Computed values

We ran r²SCAN on Li₂WO₄·H₂O (space group Cc, No. 9) and found that its self-trapped electron level depth is 2.79 eV, its electron self-trapping energy is 1.25 eV and its energy level below the CBM of an electron self-trapped on W is 2.79 eV. When wadeite-type SnRb₂Si₃O₉ is calculated with r²SCAN, the self-trapped electron level depth is 2.35 eV, the electron self-trapping energy is 0.49 eV and the E_ST (electron localised on a metal or metalloid) is 0.49 eV. We ran r²SCAN on wolframite-type scandium niobate and found that its self-trapped electron level depth is 1.18 eV, its electron self-trapping energy is 0.40 eV and its energy level below the CBM of an electron self-trapped on Nb is 1.18 eV. We ran r2SCAN+rVV10 on AuSeO₃ (space group P1̄, No. 2) and found that its self-trapped electron level depth is 1.05 eV, its electron self-trapping energy is 0.46 eV and its energy level below the CBM of an electron self-trapped on Au is 1.05 eV.